Simulation summary

With PET-OMAD-S (machine-learned potential), we obtain for CdInS2Br (C2/m) a unit cell volume of 475.9 Å³ and a number of atoms in the cell of 20. Calculations on AuSbTeSe (No. 160) with revPBE yield a unit cell volume (hexagonal axes) of 317.6 Å³ and a number of formula units Z of 3. Calculations on ScIn3O6 (No. 2) with r2SCAN yield a unit cell volume of 1025 Å³, a number of atoms in the cell of 80 and a volume per atom of 12.81 Å³. Calculations on Cu2S (No. 224) with HSE06 yield a unit cell volume (6 atoms) of 123.0 Å³. With r2SCAN, we obtain for Pb3Hg3S2Te4 (No. 99) a unit cell volume of 359.4 Å³ and a number of formula units Z of 1. Calculations on NiAs-type PdTe with PBE yield a unit cell volume of 90.25 Å³, a number of atoms in the cell of 4 and a volume per atom of 22.56 Å³. Calculations on BaI2 (No. 166) with rVV10 yield a unit cell volume (hexagonal axes, 18 atoms) of 895.8 Å³ and a volume per atom of 49.77 Å³. With r2SCAN+D4, we obtain for Hg(NH2)Br (No. 51) a unit cell volume of 165.5 Å³, a number of formula units Z of 2 and a volume per atom of 16.55 Å³. Calculations on AgCoCl3 (No. 156) with r2SCAN+rVV10 yield a unit cell volume (Z = 1) of 103.9 Å³. With r2SCAN-L, we obtain for WCo2Pt (No. 123) a unit cell volume (4 atoms) of 51.44 Å³ and a volume per atom of 12.86 Å³. With PBE0, we obtain for YAg2 (No. 139) a unit cell volume (6 atoms) of 129.0 Å³. With r2SCAN, we obtain for ThV2H2 (No. 191) a unit cell volume of 63.58 Å³ and a number of atoms in the cell of 5. With r2SCAN, we obtain for HfTi7N8 (No. 225) a unit cell volume of 625.9 Å³ and a number of atoms in the cell of 64. Calculations on VMnGa (No. 107) with PBEsol yield a unit cell volume of 73.92 Å³ and a number of atoms in the cell of 6. Calculations on AgBiO2 (No. 11) with vdW-DF3-opt2 yield a unit cell volume (8 atoms) of 143.0 Å³ and a volume per atom of 17.87 Å³. With BEEF-vdW, we obtain for MoAl (No. 8) a unit cell volume (Z = 6) of 185.5 Å³. With HSE06, we obtain for BaYMn4P4 (No. 123) (remark: doubtful) a unit cell volume (10 atoms) of 198.4 Å³ and a volume per atom of 19.84 Å³. Calculations on Mn3NiRh4 (No. 47) with r2SCAN yield a unit cell volume of 106.1 Å³ and a number of atoms in the cell of 8. With r2SCAN+D3(BJ), we obtain for YCu2Sc2Te2O4 (I4/mmm) a unit cell volume of 357.1 Å³ and a number of atoms in the cell of 22. With PET-OMAD-S (machine-learned potential), we obtain for cubic Cs3Sb (Fm-3m) a unit cell volume (Z = 4) of 733.1 Å³. With HSE06, we obtain for La7Nb3W4O30 (No. 2) a unit cell volume of 579.5 Å³ and a number of formula units Z of 1. Calculations on Sr2PtHfO6 (No. 14) with r2SCAN yield a unit cell volume of 259.0 Å³, a number of formula units Z of 2 and a volume per atom of 12.95 Å³. Calculations on WCdAs2 (No. 187) with r2SCAN yield a unit cell volume (4 atoms) of 85.00 Å³. With PBE, we obtain for BiNb2SbS4 (No. 164) a unit cell volume of 173.0 Å³, a number of formula units Z of 1 and a volume per atom of 21.62 Å³. With PBE, we obtain for NaIn2 (P6/mmm) a unit cell volume (3 atoms) of 81.60 Å³ and a volume per atom of 27.20 Å³. With MACE-MPA-0 (machine-learned potential), we obtain for Zr4CN3 (Pmmm) a unit cell volume of 99.11 Å³ and a number of formula units Z of 1. With LDA, we obtain for PtCu2Al (No. 123) a unit cell volume (Z = 1) of 49.87 Å³. With r2SCAN, we obtain for SrCdH2O2F2 (No. 6) a unit cell volume of 103.7 Å³, a number of formula units Z of 1 and a volume per atom of 12.96 Å³. With PBE, we obtain for NbAl (No. 141) a unit cell volume of 135.5 Å³ and a number of atoms in the cell of 8. Calculations on Co2HfGe2 (No. 139) with HSE06 yield a unit cell volume of 140.8 Å³, a number of formula units Z of 2 and a volume per atom of 14.08 Å³. With r2SCAN, we obtain for Co4Sb4SeS3 (R3) a unit cell volume (hexagonal axes) of 607.7 Å³ and a number of formula units Z of 3. With r2SCAN, we obtain for Th4Mn2Ni8Be3Si3As4N4 (I4/mmm) a unit cell volume of 812.0 Å³, a number of formula units Z of 2 and a volume per atom of 14.50 Å³.